Calculated properties

Cs<sub>2</sub>NaTaTe<sub>2</sub>Se<sub>2</sub> (space group C2, #5) / DFT (r2SCAN) / direction-averaged hole mass m<sub>h</sub> (harmonic mean) 1.014 m0 / highest zone-center phonon frequency of the computed cell 278.5 cm^-1 / formation energy referenced to the I-42m phases of Cs<sub>2</sub>NaTaSe<sub>4</sub> and Cs<sub>2</sub>NaTaTe<sub>4</sub> -0.961 meV/atom
TlCdInCl<sub>6</sub> (space group P312, #149) / DFT (PBEsol) / direction-averaged hole mass m<sub>h</sub> (harmonic mean) 0.799 m0 / Hill-averaged shear modulus G<sub>H</sub> 7.09 GPa / modulus of elasticity (Hill average) 18.99 GPa / single-crystal elastic constant C11 39.62 GPa / single-crystal elastic constant C12 22.37 GPa
CsCdTlCl<sub>6</sub> (space group P312, #149) / rev-vdW-DF2 (remark: doubtful) / direction-averaged hole mass m<sub>h</sub> (harmonic mean) 7.275 m0
TeAsI (space group P21/m) / r2SCAN+rVV10+SOC / direction-averaged hole mass m<sub>h</sub> (harmonic mean) 0.801 m0
SnZrO3 (space group Amm2) / AM05 / direction-averaged hole mass m<sub>h</sub> (harmonic mean) 0.557 m0
MgMnTeO6 (space group P312), at 4 GPa / DFT (r2SCAN) (remark: not the ground state) / direction-averaged hole mass m<sub>h</sub> (harmonic mean) 2.703 m0 / maximum spin magnetic moment on a single atom 2.778 μ_B
C<sub>2</sub>F<sub>3</sub>N (space group Cmc2<sub>1</sub>, #36), at 3 GPa / HSE06+D3 (remark: doubtful) / direction-averaged hole mass m<sub>h</sub> (harmonic mean) 5.441 m0
InGa<sub>3</sub>TeSe<sub>3</sub> (space group Cm, #8) / HSE06+D3(BJ) / direction-averaged hole mass m<sub>h</sub> (harmonic mean) 0.252 m0 / Hill-averaged shear modulus G<sub>H</sub> 20.52 GPa / modulus of elasticity (Hill average) 51.03 GPa / ν<sub>H</sub> 0.244